Simulation summary

Within PBEsol, orthorhombic lanthanum niobate (space group Cmc2₁) is found to have a unit cell volume of 322.5 Å³, a number of atoms in the cell of 24 and a volume per atom of 13.44 Å³. Within r2SCAN+U, tetragonal VSr₃O₅ (space group P4/ncc) is found to have a cell volume (36 atoms) of 560.5 Å³ and a volume per atom of 15.57 Å³. Within PET-OMat-S (machine-learned potential), NiSiC (space group F-43m) is found to have a unit cell volume (Z = 4) of 130.0 Å³. Within MACE-MPA-0 (machine-learned potential), tetragonal GaAlAs₂O₈ (space group I4̄m2) is found to have a unit cell volume (24 atoms) of 253.5 Å³. BiScS3 (space group P21/m) was studied in r2SCAN+rVV10, where its unit cell volume equals 251.0 Å³ and its number of atoms in the cell equals 10. tetragonal GaSrN (space group P4/nmm) was studied in r2SCAN, where its cell volume (6 atoms) equals 112.2 Å³. Within PET-OMAD-S (machine-learned potential), tetragonal VAg₂CuTe₄ (space group P4̄2m) is found to have a cell volume (Z = 1) of 232.5 Å³ and a volume per atom of 29.06 Å³. Within PBEsol, rhombohedral Cd₄SSe₂Te (space group R3m) is found to have a cell volume (hexagonal axes, 24 atoms) of 545.7 Å³ and a volume per atom of 22.74 Å³. Within r2SCAN-L, orthorhombic NbTi₂Ge₆ (space group C222) is found to have a unit cell volume of 288.6 Å³ and a number of formula units Z of 2. monoclinic GeSnO₄ (space group P2₁/m) was studied in rigid-ion Morse (force field) (remark: doubtful), where its volume of the conventional unit cell (12 atoms) equals 140.9 Å³ and its volume per atom equals 11.74 Å³. Within BEEF-vdW, tetragonal SnBa₂P₂F₂ (space group P4̄m2) is found to have a unit cell volume of 173.5 Å³ and a number of atoms in the cell of 7. monoclinic BaNCSI (space group P2₁/m) was studied in optB88-vdW, where its unit cell volume equals 268.4 Å³, its number of atoms in the cell equals 10 and its volume per atom equals 26.84 Å³. Within MACE-MPA-0 (machine-learned potential), rhombohedral NbBiNa₂O₆ (space group R3) is found to have a unit cell volume (hexagonal axes) of 392.7 Å³, a number of formula units Z of 3 and a volume per atom of 13.09 Å³. triclinic copper tungstate was studied in PBEsol, where its cell volume (12 atoms) equals 132.5 Å³. ZnAl2SnN4 (space group Pm) was studied in r2SCAN, where its cell volume equals 95.41 Å³ and its number of atoms in the cell equals 8. cubic molybdenum (space group Im3̄m) was studied in PBEsol, where its volume of the conventional unit cell equals 30.83 Å³, its number of atoms in the cell equals 2 and its volume per atom equals 15.41 Å³.